TiSrSi₂O₇ [Cmcm] / MS1 / unit cell volume (Z = 4) 558.2 Å³ / volume per atom 12.69 Å³
chalcopyrite SnBeP₂ / r2SCAN+rVV10 / unit cell volume 315.8 Å³ / number of atoms in the cell 16
CH₃PBr₂ [Cm] / r2SCAN+D4 / unit cell volume (14 atoms) 282.0 Å³
Hg₃STe₂ [Cc] / r2SCAN+D3(BJ)-ATM / unit cell volume (24 atoms) 758.5 Å³ / volume per atom 31.60 Å³
Zn₂Pd₈Se [P4/mmm] / r²SCAN / unit cell volume (Z = 1) 167.8 Å³
AuAlO2 [R-3m] / MACE-MPA-0 (machine-learned potential) / unit cell volume (hexagonal axes) 138.4 Å³ / number of atoms in the cell 12
SnCuNi₂ [F-43m] / LDA / unit cell volume (16 atoms) 198.7 Å³
TiCoPtAl [I-4m2] / r²SCAN / unit cell volume (Z = 2) 108.5 Å³ / volume per atom 13.56 Å³
In₅PSb₄ [R3m] / PET-OMAD-S (machine-learned potential) / unit cell volume (hexagonal axes) 979.5 Å³ / number of formula units Z 3
NiIr₂Ti₃Si₃ [P-62m] / r2SCAN+rVV10 / unit cell volume (Z = 1) 123.6 Å³
SnSi₄Ge₁₁ [Pm] / SevenNet-l3i5 (machine-learned potential) / unit cell volume 377.7 Å³ / number of formula units Z 1
w-AlN / r²SCAN / unit cell volume 41.55 Å³ / number of formula units Z 2
NaTl-type AlLi / optB88-vdW / unit cell volume (16 atoms) 256.6 Å³
Fe₄As₅Te₃ [P1] / r²SCAN / unit cell volume 209.4 Å³ / number of atoms in the cell 12
InGaO₃ [Cm] / PBE / unit cell volume 253.5 Å³ / number of formula units Z 4
CuPt [Pmma] / r²SCAN / unit cell volume (Z = 2) 53.79 Å³ / volume per atom 13.45 Å³